Computed values

| crystal | symmetry | case | theory | remark | result |
|---|---|---|---|---|---|
| (1 0 3)-oriented orthorhombic Sn$_{2}$Te$_{3}$ surface | Pnma | - | r2SCAN+rVV10 | perhaps lowered by a distortion | surface energy 0.5 J/m² |
| Tl2RuW3O12 | C2/m | - | r2SCAN meta-GGA | - | energy above hull 54 meV/atom; cohesive energy 5.69 eV/atom; density 7.71 g/cm³; formation energy with spin-orbit coupling -1.854 eV/atom |
| monoclinic Cs$_{2}$Li$_{2}$ThSe$_{4}$ | C2/m | - | r2SCAN+rVV10 | - | hole mass (at 2° from a) 0.91 m_e; hole mass (along b) 1.9 m_e; hole mass (at 2° from the normal to the ab plane) 2.3 m_e |
| Ba3Tb2O5Cl2 | I4/mmm | holes | HSE06 hybrid DFT | - | highest power factor over relaxation time (300 K) 21 ×10¹⁰ W/(m K² s); highest power factor over relaxation time (600 K) 48 ×10¹⁰ W/(m K² s); highest power factor over relaxation time (900 K) 60 ×10¹⁰ W/(m K² s) |